Computed values

r²SCAN predicts that SrCa2Ir (space group Cmcm) has a conventional cell volume of 498.2 Å³, a number of formula units Z of 4 and a volume per atom of 31.14 Å³. GGA-PBEsol gives Pt2P (space group Fm-3m) a conventional cell volume of 184.7 Å³ and a number of atoms in the cell of 12.